At the PBEsol+SOC level, TiFeO<sub>3</sub> [R-3c] (remark: not the ground state) shows a net magnetic moment μ of 0.8 Bohr magnetons per atom.
At the r2SCAN level, LaFeGe2 [P-1] shows a K<sub>0</sub> of 85 GPa.
According to r2SCAN, Ti<sub>4</sub>Cu<sub>2</sub>N [Fd-3m] has an average Bader charge of Ti of 1.21 e, an average Bader charge of Cu of -1.46 e and an average Bader charge of N of -1.91 e.
According to r2SCAN, Mg<sub>2</sub>NbN<sub>3</sub> [C2/c] (at T = 600 K) has a cubic anharmonicity of the forces at classical thermal amplitudes as a percentage of the harmonic term of 18, a percentage of the inverse lifetime of heat-carrying phonons due to four-phonon collisions of 8 and a coherence contribution to lattice thermal conductivity in percent of 8.